formula  space group  functional  remark  result
MnHf2S4  C2/m, no. 12  r2SCAN  -  conventional cell volume 268.9 Å³; number of atoms in the cell 14
tungsten disulfide  P-6m2, no. 187  r2SCAN+rVV10  -  unit cell volume (3 atoms) 59.41 Å³
MnInV2O8  C2/m, no. 12  LDA  -  cell volume (Z = 2) 289.5 Å³
Zr3NbTi4Si8  Pmm2, no. 25  PET-MAD-S 1.6 (machine-learned potential)  -  unit-cell volume (Z = 1) 259.7 Å³
Sr2YAuO6  Fm-3m, no. 225  r2SCAN  -  unit cell volume 562.9 Å³; number of atoms in the cell 40
C15 ZrCo2  Fd-3m, no. 227  PBEsol  -  volume of the conventional unit cell (24 atoms) 314.2 Å³
ScGaGe  Cmcm, no. 63  r2SCAN  -  cell volume (12 atoms) 217.1 Å³
Cu3Hg(OH)6Cl2  R-3m, no. 166  r2SCAN+rVV10  -  unit cell volume (hexagonal axes) 607.5 Å³; number of atoms in the cell 54; volume per atom 11.25 Å³
ZrSi2N4  Pm, no. 6  GFN1-xTB (tight binding)  -  conventional cell volume (Z = 2) 181.2 Å³
Ni4CuSn5  P4/m, no. 83  LDA  -  unit cell volume 157.1 Å³; number of formula units Z 1
Mo2RhAl  Pmmm, no. 47  PET-MAD-S 1.6 (machine-learned potential)  -  cell volume V (4 atoms) 58.74 Å³; volume per atom 14.69 Å³
Cd2Hg3ZnS6  Cm, no. 8  HSE06  -  unit cell volume 593.9 Å³; number of formula units Z 2
GePBr  P63mc  CHGNet 0.3.0+D3(BJ) (machine-learned potential)  doubtful: it relaxed to a cell whose proportions differ from the given one's by over 8%  unit-cell volume 138.1 Å³; number of atoms in the cell 6
monoclinic tungsten diphosphide  -  rev-vdW-DF2  -  cell volume V 178.4 Å³; number of formula units Z 4
Heusler MnCo2Sb  Fm-3m, no. 225  SevenNet-l3i5 (machine-learned potential)  -  unit-cell volume (Z = 4) 218.6 Å³
CsNi4As2  Cmmm, no. 65  r2SCAN  -  cell volume V (Z = 2) 259.3 Å³